First-principles data

| crystal | space group | theory | magnetic moment per atom [Bohr magnetons per atom] |
|---|---|---|---|
| Sr₅Mn₂N₆ | C2/c | r²SCAN | 0.0 |
| AgBiCoF₆ | P3̄1c | r²SCAN+U | 0.0 |
| CoIr₂Ga₄ | R3̄m | r²SCAN | 0.2 |
| NiAsO₃ | P1 | r²SCAN+U | 0.0 |
| Ba2Ac2Mn4O11 | Cmmm | r²SCAN+U | 0.0 |
| ZnRhTe | P3̄m1 | r²SCAN+D4 | 0.0 |
| RaW(PO₄)₂ | C2/m | r²SCAN+U | 0.0 |
| MnPt3Se8 | R-3m | r²SCAN+rVV10 | 0.0 |